r2SCAN run on In3TaHf4 (I4/mmm, No. 139) finished: energy above hull = 28 meV/atom, cohesive energy = 5.26 eV/atom, states at Fermi level = 0.87 per eV per atom, unenhanced Sommerfeld coefficient = 16.40 mJ/(mol K²), density = 12.25 g/cm³, formation energy with spin-orbit coupling = -0.187 eV/atom
r2SCAN run on La8In3Sn (Pmmn) finished: energy above hull = 2 meV/atom, cohesive energy = 4.05 eV/atom, states at Fermi level = 0.74 per eV per atom, unenhanced Sommerfeld coefficient = 20.9 mJ/(mol K²), density = 6.59 g/cm³, formation energy with spin-orbit coupling = -0.561 eV/atom
r2SCAN+rVV10 run on Dy4BIBr4 (C2/m) (remark: 4f levels left out) finished: energy above hull = 2 meV/atom, states at Fermi level = 0.38 per eV per atom, unenhanced Sommerfeld coefficient = 9.0 mJ/(mol K²), density = 6.61 g/cm³, formation energy with spin-orbit coupling = -1.576 eV/atom
r2SCAN run on InCu3Pd6 (P21/m, No. 11) finished: energy above hull = 38 meV/atom, cohesive energy = 4.11 eV/atom, states at Fermi level = 0.30 per eV per atom, unenhanced Sommerfeld coefficient = 7.0 mJ/(mol K²), density = 10.88 g/cm³
PBEsol+DMFT run on AlV (Cmmm, No. 65) finished: electronic heat capacity coefficient γ = 3.654 mJ/(mol K²)
PET-OMAD-S (machine-learned potential) run on δ′-NbN, under 2.5 GPa pressure finished: entropy at 298.15 K = 31.90 J/(mol K); vs experiment: NbN (phase not stated) at ambient pressure: standard entropy 8.25 cal/(mol K) (298 K)
r2SCAN run on zircon-type HfSiO4 finished: isochoric heat capacity (50 K) = 9.6 J/(mol K), isochoric heat capacity (100 K) = 34.8 J/(mol K), isochoric heat capacity (200 K) = 75.6 J/(mol K), isochoric heat capacity (298 K) = 99.6 J/(mol K), isochoric heat capacity (600 K) = 130.8 J/(mol K), isochoric heat capacity (1000 K) = 142.2 J/(mol K)
r2SCAN+rVV10 run on C4H6ClLiN2 (Pca21) finished: vibrational entropy (50 K) = 38 J/(mol K), vibrational entropy (100 K) = 97 J/(mol K), vibrational entropy (200 K) = 183 J/(mol K), vibrational entropy (298 K) = 248 J/(mol K), vibrational entropy (600 K) = 391 J/(mol K), vibrational entropy (1000 K) = 521 J/(mol K)
PBEsol+DMFT run on NiCoIr2 (C2/m, No. 12) finished: electronic heat capacity coefficient γ = 33.404 mJ/(mol K²)
r2SCAN run on PtAl2 finished: volume change on forming from the elements = 9.19 %, heat of formation = -279.6 kJ/mol, energy above competing phases = -8.7 kJ/mol
PBEsol+DMFT run on NiAs-type NbS finished: electronic heat capacity coefficient γ = 3.544 mJ/(mol K²)
PBEsol+DMFT run on Co7Fe2 (P-31m, No. 162) finished: electronic heat capacity coefficient γ = 99.54 mJ/(mol K²)
r2SCAN run on IrNi8 (I4/mmm, No. 139) finished: energy above hull = 10 meV/atom, cohesive energy = 4.92 eV/atom, states at Fermi level = 1.01 per eV per atom, unenhanced Sommerfeld coefficient = 21.51 mJ/(mol K²), density = 11.06 g/cm³, formation energy with spin-orbit coupling = 0.003 eV/atom
r2SCAN run on RhAsTe (P213, No. 198) finished: isochoric heat capacity (50 K) = 15.9 J/(mol K), isochoric heat capacity (100 K) = 44.4 J/(mol K), isochoric heat capacity (200 K) = 64.8 J/(mol K), isochoric heat capacity (298 K) = 69.9 J/(mol K), isochoric heat capacity (600 K) = 73.5 J/(mol K), isochoric heat capacity (1000 K) = 74.4 J/(mol K)
r2SCAN+rVV10 run on ZnCuCaSr (R3m, No. 160) finished: energy above hull = 22 meV/atom, cohesive energy = 2.62 eV/atom, states at Fermi level = 0.63 per eV per atom, unenhanced Sommerfeld coefficient = 5.96 mJ/(mol K²), density = 3.59 g/cm³
r2SCAN run on Cu5Ba10O17 (P-1, No. 2) finished: energy above hull = 40 meV/atom, cohesive energy = 4.84 eV/atom, states at Fermi level = 0.26 per eV per atom, unenhanced Sommerfeld coefficient = 19.8 mJ/(mol K²), density = 6.24 g/cm³
r2SCAN run on La5Si3O (P63/mcm, No. 193) finished: energy above hull = 25 meV/atom, cohesive energy = 5.31 eV/atom, states at Fermi level = 0.51 per eV per atom, unenhanced Sommerfeld coefficient = 10.89 mJ/(mol K²), density = 5.66 g/cm³
r2SCAN run on Pd3Ga2 (R-3m) finished: energy above hull = 37 meV/atom, cohesive energy = 4.21 eV/atom, states at Fermi level = 0.18 per eV per atom, unenhanced Sommerfeld coefficient = 2.15 mJ/(mol K²), density = 10.39 g/cm³
r2SCAN run on Na4TlCe3S8 (R-3m) finished: energy above hull = 37 meV/atom, cohesive energy = 4.36 eV/atom, states at Fermi level = 0.98 per eV per atom, unenhanced Sommerfeld coefficient = 36.8 mJ/(mol K²), density = 4.15 g/cm³, formation energy with spin-orbit coupling = -1.733 eV/atom
r2SCAN run on K4AtO6 (R-3c, No. 167) finished: energy above hull = 85 meV/atom, states at Fermi level = 0.55 per eV per atom, unenhanced Sommerfeld coefficient = 14.3 mJ/(mol K²), density = 3.76 g/cm³, formation energy with spin-orbit coupling = -1.019 eV/atom
r2SCAN+rVV10 run on TmTlTe2 (R-3m, No. 166) finished: vibrational entropy (50 K) = 47.6 J/(mol K), vibrational entropy (100 K) = 101.2 J/(mol K), vibrational entropy (200 K) = 165.6 J/(mol K), vibrational entropy (298 K) = 204.4 J/(mol K), vibrational entropy (600 K) = 273.6 J/(mol K), vibrational entropy (1000 K) = 324.4 J/(mol K)
r2SCAN+rVV10 run on Mn2Se2S (R-3m, No. 166) finished: energy above hull = 55 meV/atom, cohesive energy = 3.88 eV/atom, states at Fermi level = 0.24 per eV per atom, unenhanced Sommerfeld coefficient = 2.85 mJ/(mol K²), density = 5.05 g/cm³
PBEsol+DMFT run on Rh2CoSe6, (100) film, about 9 Å thick (on the ordered crystal's own axes), with Te for the outermost Se finished: electronic heat capacity coefficient γ = 21.204 mJ/(mol K²)
r2SCAN run on Mn6Ge2P (P-62m, No. 189) finished: energy above hull = 0.0 meV/atom, cohesive energy = 3.72 eV/atom, states at Fermi level = 0.21 per eV per atom, unenhanced Sommerfeld coefficient = 4.41 mJ/(mol K²), density = 7.00 g/cm³